First-principles data

Calculations on Ag2MnO2(PO4) [No. 12] with r2SCAN+U yield a distance to the convex hull of 90 meV per atom, an electronic density of states at the Fermi level N(E_F) of 0.19 per eV per atom, a γ_band of 4.5 mJ/(mol K²) and a theoretical density of 5.51 g/cm³.

Calculations on AgCuF3 [P-1] with r2SCAN yield a vibrational entropy at 50 K of 22.0 J/(mol K), a vibrational entropy at 100 K of 58.0 J/(mol K), a vibrational entropy at 200 K of 117.0 J/(mol K), a vibrational entropy at 298 K of 159.5 J/(mol K), a vibrational entropy at 600 K of 241.5 J/(mol K) and a vibrational entropy at 1000 K of 304.0 J/(mol K).

Calculations on CaLuO(BO3) [Pnma] with r2SCAN yield a constant-volume heat capacity at 50 K of 18.9 J/(mol K), a constant-volume heat capacity at 100 K of 52.5 J/(mol K), a constant-volume heat capacity at 200 K of 97.3 J/(mol K), a constant-volume heat capacity at 298 K of 121.8 J/(mol K), a constant-volume heat capacity at 600 K of 154.0 J/(mol K) and a constant-volume heat capacity at 1000 K of 165.9 J/(mol K).

Calculations on HfMnSi [I4/mmm] with r2SCAN yield a distance to the convex hull of 61 meV per atom, an atomization energy per atom of 5.42 eV per atom, an electronic density of states at the Fermi level N(E_F) of 0.60 per eV per atom, a γ_band of 4.23 mJ/(mol K²), a theoretical density of 9.39 g/cm³ and a formation energy with SOC of -0.665 eV per atom.

Calculations on intermetallic Ta2NiRuSn2 [No. 122] with r2SCAN yield a vibrational entropy at 50 K of 16.2 J/(mol K), a vibrational entropy at 100 K of 61.2 J/(mol K), a vibrational entropy at 200 K of 141.0 J/(mol K), a vibrational entropy at 298 K of 195.6 J/(mol K), a vibrational entropy at 600 K of 297.0 J/(mol K) and a vibrational entropy at 1000 K of 372.6 J/(mol K).

With r2SCAN, we obtain for AgMg2F5 [Cmcm] a constant-volume heat capacity at 50 K of 32.8 J/(mol K), a constant-volume heat capacity at 100 K of 78.4 J/(mol K), a constant-volume heat capacity at 200 K of 141.6 J/(mol K), a constant-volume heat capacity at 298 K of 168.0 J/(mol K), a constant-volume heat capacity at 600 K of 190.4 J/(mol K) and a constant-volume heat capacity at 1000 K of 196.0 J/(mol K).

Calculations on magnesium cobalt nickel arsenide (Mg2CoNiAs2) [No. 72] with r2SCAN yield a distance to the convex hull of 65 meV per atom, an atomization energy per atom of 3.55 eV per atom, an electronic density of states at the Fermi level N(E_F) of 0.47 per eV per atom, a γ_band of 6.66 mJ/(mol K²) and a theoretical density of 5.67 g/cm³.

Calculations on magnesium aluminum antimonide (Mg5Al2Sb6) [No. 55] with r2SCAN+rVV10 yield a distance to the convex hull of 83 meV per atom, an atomization energy per atom of 2.87 eV per atom, an electronic density of states at the Fermi level N(E_F) of 0.08 per eV per atom, a γ_band of 2.5 mJ/(mol K²), a theoretical density of 4.52 g/cm³ and a formation energy with SOC of -0.306 eV per atom.